[rev-vdW-DF2] MoSeTe (space group P1): unit-cell volume (12 atoms) = 284.3 Å³, volume per atom = 23.69 Å³
[PET-MAD-S 1.6 (machine-learned potential)] FrYTe₂ (space group P6₃/mmc): unit-cell volume = 323.9 Å³, number of atoms in the cell = 8
[r²SCAN] CoSc₆Se₅ (space group C2/m): unit-cell volume = 492.0 Å³, number of atoms in the cell = 24
[r²SCAN] Li3AuC4 (space group R32): unit-cell volume (hexagonal axes, 24 atoms) = 322.1 Å³
[r²SCAN] K₅(AsO₄)F₂ (space group Amm2): unit-cell volume = 451.0 Å³, number of atoms in the cell = 24
[PBE] Er₃Mn₂Ge₃ (space group Cmcm): unit-cell volume (32 atoms) = 632.6 Å³
[r2SCAN+rVV10] MnFePt₂ (space group I-4m2): unit-cell volume (8 atoms) = 114.0 Å³
[PET-OMAD-S (machine-learned potential)] Ti4SiC (space group Imma): unit-cell volume (Z = 4) = 363.1 Å³, volume per atom = 15.13 Å³